## amorphous Se62Te16As11Ge11
r²SCAN with HSE06's shift results
remark: a learned potential made the glass
index of refraction (n) for 1550 nm light: 2.881

## amorphous Sb41Te34Ge25
r²SCAN with HSE06's shift results
remark: a learned potential made the glass
index of refraction (n) for 1550 nm light: 5.610

## amorphous Te52As29Ga19
r²SCAN with HSE06's shift results
remark: a learned potential made the glass
index of refraction (n) for 1550 nm light: 3.997

## amorphous Te54Se37Sb9
r²SCAN with HSE06's shift results
index of refraction (n) for 1550 nm light: 4.322

## amorphous Sb43S57
r²SCAN with HSE06's shift results
remark: a learned potential made the glass
index of refraction (n) for 1550 nm light: 2.933

## amorphous Ge39Te34S27
r²SCAN with HSE06's shift results
remark: a learned potential made the glass
index of refraction (n) for 1550 nm light: 3.570

## amorphous Se61As30Te9
r²SCAN with HSE06's shift results
remark: a learned potential made the glass
index of refraction (n) for 1550 nm light: 3.036

## amorphous Ge27As23Se31S19
r²SCAN with HSE06's shift results
remark: a learned potential made the glass
index of refraction (n) for 1550 nm light: 2.738

## amorphous Se31Ga25As24Ge20
r²SCAN with HSE06's shift results
remark: a learned potential made the glass
index of refraction (n) for 1550 nm light: 3.660

## amorphous Se57Si31As12
r²SCAN with HSE06's shift results
remark: a learned potential made the glass
index of refraction (n) for 1550 nm light: 2.324

## amorphous Se69Sb24Ge7
r²SCAN with HSE06's shift results
remark: a learned potential made the glass
index of refraction (n) for 1550 nm light: 3.132

## amorphous Ge34As30Te22Se14
r²SCAN with HSE06's shift results
remark: a learned potential made the glass
index of refraction (n) for 1550 nm light: 4.133

## amorphous Ge42Te35Se23
r²SCAN with HSE06's shift results
remark: a learned potential made the glass
index of refraction (n) for 1550 nm light: 3.783

## amorphous Ge24As20Te56
r²SCAN with HSE06's shift results
remark: a learned potential made the glass
index of refraction (n) for 1550 nm light: 4.102